DFT results

TbScGe (I4/mmm) by DFT (r2SCAN) -> M_tot (excl. 4f) 0.90 μB per formula unit, magnetisation excluding the 4f contribution 0.15 T, percent spin polarization at the Fermi level excluding 4f moments 48